{"compound": "SrCaGaGeN", "space_group": "P2₁/m, #11", "method": "r2SCAN", "average phonon frequency ⟨ω⟩ [cm-1]": 204, "Debye temperature θD from the average phonon frequency [K]": 391, "widest phononic band gap [cm-1]": 263, "zero-point energy (ZPE) [meV atom⁻¹]": 37.9, "specific isochoric heat capacity cv at T = 298 K [J/(g K)]": 0.397}
{"compound": "SrMn₂As₂", "space_group": "I4/mmm, #139", "method": "r2SCAN", "Sr-projected ⟨ωph⟩ [cm-1]": 85, "Mn-projected ⟨ωph⟩ [cm-1]": 175, "As-projected ⟨ωph⟩ [cm-1]": 149}
{"compound": "NiC₂N₄H₂", "space_group": "Pnnm, #58", "method": "r2SCAN", "Ni-projected ⟨ωph⟩ [cm-1]": 204, "C-projected ⟨ωph⟩ [cm-1]": 847, "N-projected ⟨ωph⟩ [cm-1]": 600, "H-projected ⟨ωph⟩ [cm-1]": 1665}
{"compound": "AgSbS", "space_group": "Pnma, #62", "method": "r²SCAN+rVV10", "Ag-projected ⟨ωph⟩ [cm-1]": 71, "Sb-projected ⟨ωph⟩ [cm-1]": 118, "S-projected ⟨ωph⟩ [cm-1]": 235}
{"compound": "BaSrMgAsP", "space_group": "Cmc2₁, #36", "method": "r²SCAN+rVV10", "Ba-projected ⟨ωph⟩ [cm-1]": 82, "Sr-projected ⟨ωph⟩ [cm-1]": 119, "Mg-projected ⟨ωph⟩ [cm-1]": 232, "As-projected ⟨ωph⟩ [cm-1]": 135, "P-projected ⟨ωph⟩ [cm-1]": 217}
{"compound": "CaGa₂As₂", "space_group": "R-3m, #166", "method": "r2SCAN", "Ca-projected ⟨ωph⟩ [cm-1]": 163, "Ga-projected ⟨ωph⟩ [cm-1]": 160, "As-projected ⟨ωph⟩ [cm-1]": 162}
{"compound": "NbVO4", "space_group": "P21/c", "method": "r²SCAN+U", "Nb-projected ⟨ωph⟩ [cm-1]": 227, "V-projected ⟨ωph⟩ [cm-1]": 289, "O-projected ⟨ωph⟩ [cm-1]": 433}
{"compound": "Mo₅Ge₃", "space_group": "I4/mcm, #140", "method": "r2SCAN", "Mo-projected ⟨ωph⟩ [cm-1]": 174, "Ge-projected ⟨ωph⟩ [cm-1]": 203}
{"compound": "ordered Mg₀.₇₅Zn₀.₂₅Te", "space_group": "P-43m, #215", "method": "r²SCAN+rVV10", "Mg-projected ⟨ωph⟩ [cm-1]": 231, "Zn-projected ⟨ωph⟩ [cm-1]": 130, "Te-projected ⟨ωph⟩ [cm-1]": 99}
{"compound": "BaMgF4", "space_group": "Cmc21", "method": "r2SCAN", "Ba-projected ⟨ωph⟩ [cm-1]": 101, "Mg-projected ⟨ωph⟩ [cm-1]": 350, "F-projected ⟨ωph⟩ [cm-1]": 266}
{"compound": "Ca₃GaN₃", "space_group": "Cmcm, #63", "method": "r2SCAN", "Ca-projected ⟨ωph⟩ [cm-1]": 216, "Ga-projected ⟨ωph⟩ [cm-1]": 210, "N-projected ⟨ωph⟩ [cm-1]": 416}
{"compound": "Na₅Co₂S₄Br", "space_group": "I4mm, #107", "method": "r2SCAN", "Na-projected ⟨ωph⟩ [cm-1]": 156, "Co-projected ⟨ωph⟩ [cm-1]": 171, "S-projected ⟨ωph⟩ [cm-1]": 222, "Br-projected ⟨ωph⟩ [cm-1]": 76}
{"compound": "BaZr(BO₃)₂", "space_group": "R-3c, #167", "method": "r2SCAN", "Ba-projected ⟨ωph⟩ [cm-1]": 87, "Zr-projected ⟨ωph⟩ [cm-1]": 228, "B-projected ⟨ωph⟩ [cm-1]": 901, "O-projected ⟨ωph⟩ [cm-1]": 475}
{"compound": "MgV₅O₁₂", "space_group": "P1, #1", "method": "r²SCAN+U", "Mg-projected ⟨ωph⟩ [cm-1]": 288, "V-projected ⟨ωph⟩ [cm-1]": 363, "O-projected ⟨ωph⟩ [cm-1]": 423}
{"compound": "Sc₇BCl₁₂", "space_group": "R3, #146", "method": "r2SCAN", "average phonon frequency ⟨ω⟩ [cm-1]": 208, "Debye temperature θD from the average phonon frequency [K]": 398, "widest phononic band gap [cm-1]": 158, "zero-point energy (ZPE) [meV atom⁻¹]": 38.6, "specific isochoric heat capacity cv at T = 298 K [J/(g K)]": 0.604}
{"compound": "AgBS₂", "space_group": "R3c, #161", "method": "r2SCAN", "Ag-projected ⟨ωph⟩ [cm-1]": 68, "B-projected ⟨ωph⟩ [cm-1]": 648, "S-projected ⟨ωph⟩ [cm-1]": 274}